formula & space group & system & theory & ion-clamped dielectric constant (E$_{g}$ increased to the HSE06 value) & static dielectric constant ε$_{0}$ with a scissor correction to the HSE06 gap \\
\hline
WMoSe2S2 & P-6m2 & carriers: holes & PBEsol, with the gap widened to HSE06's & 12.2 & 12.4 \\
ScAlO$_{3}$ perovskite & Pnma, orthorhombic & - & PBEsol, with the gap widened to HSE06's & 3.9 & 18.7 \\
tetragonal Al$_{4}$CON$_{2}$ & I$\bar{4}$2m, tetragonal & - & PBEsol, with the gap widened to HSE06's & 4.5 & 9.1 \\
trigonal InAl$_{2}$Sb$_{3}$ & P3m1, trigonal & carriers: holes & PBEsol, with the gap widened to HSE06's & 11.8 & 13.4 \\
cubic CaTiF$_{6}$ & Fm$\bar{3}$m, cubic & - & PBEsol, with the gap widened to HSE06's & 2.0 & 6.4 \\
orthorhombic MgCd$_{2}$S$_{3}$ & Cmc2$_{1}$, orthorhombic & - & PBEsol, with the gap widened to HSE06's & 4.6 & 7.9 \\